DFT results

We ran r2SCAN+rVV10 on ZnIn2S4 (zinc indium sulfide) in R3m, #160 and found that its volume of the unit cell (hexagonal axes) is 953.4 Å³ and its number of atoms in the cell is 42.